Computed values

| crystal | symmetry | method | result |
|---|---|---|---|
| tetragonal VMoRh6 | #123 | r2SCAN meta-GGA | plasma frequency 5.45 eV; rms Fermi velocity 5.15 ×10⁵ m/s; resistivity times mean free path 9.14 ×10⁻¹⁶ Ω m²; lowest plasma frequency 5.22 eV; highest plasma frequency 5.56 eV; resistivity times mean free path along best axis 8.88 ×10⁻¹⁶ Ω m² |
| rhombohedral Ba2PtCuZn6 | #166 | r2SCAN meta-GGA | plasma frequency 2.88 eV; rms Fermi velocity 3.58 ×10⁵ m/s; resistivity times mean free path 23.4 ×10⁻¹⁶ Ω m²; lowest plasma frequency 2.77 eV; highest plasma frequency 2.94 eV; resistivity times mean free path along best axis 22.9 ×10⁻¹⁶ Ω m² |
| orthorhombic Rh2VGe | #63 | r2SCAN meta-GGA | plasma frequency 2.58 eV; rms Fermi velocity 2.38 ×10⁵ m/s; resistivity times mean free path 20.7 ×10⁻¹⁶ Ω m²; lowest plasma frequency 1.88 eV; highest plasma frequency 3.58 eV; resistivity times mean free path along best axis 11.9 ×10⁻¹⁶ Ω m² |
| Pt5GaAl2 | Pbam | r2SCAN meta-GGA | plasma frequency 3.78 eV; rms Fermi velocity 5.03 ×10⁵ m/s; resistivity times mean free path 19.2 ×10⁻¹⁶ Ω m²; lowest plasma frequency 3.37 eV; highest plasma frequency 4.38 eV; resistivity times mean free path along best axis 15.6 ×10⁻¹⁶ Ω m² |
| tetragonal SrAgSi3 | #107 | r2SCAN meta-GGA | plasma frequency 5.23 eV; rms Fermi velocity 9.29 ×10⁵ m/s; resistivity times mean free path 18.4 ×10⁻¹⁶ Ω m²; lowest plasma frequency 2.46 eV; highest plasma frequency 6.16 eV; resistivity times mean free path along best axis 13.8 ×10⁻¹⁶ Ω m² |
| orthorhombic Hf4Zn3Ga | #25 | r2SCAN meta-GGA | plasma frequency 4.42 eV; rms Fermi velocity 4.52 ×10⁵ m/s; resistivity times mean free path 12.1 ×10⁻¹⁶ Ω m²; lowest plasma frequency 2.83 eV; highest plasma frequency 5.88 eV; resistivity times mean free path along best axis 7.11 ×10⁻¹⁶ Ω m² |
| cubic MgTiCu2 | #225 | r2SCAN meta-GGA | plasma frequency 4.32 eV; rms Fermi velocity 4.53 ×10⁵ m/s; resistivity times mean free path 12.7 ×10⁻¹⁶ Ω m² |
| orthorhombic ZrTiPd | #38 | r2SCAN meta-GGA | plasma frequency 1.82 eV; rms Fermi velocity 1.42 ×10⁵ m/s; resistivity times mean free path 23.0 ×10⁻¹⁶ Ω m²; lowest plasma frequency 1.55 eV; highest plasma frequency 1.98 eV; resistivity times mean free path along best axis 20.2 ×10⁻¹⁶ Ω m² |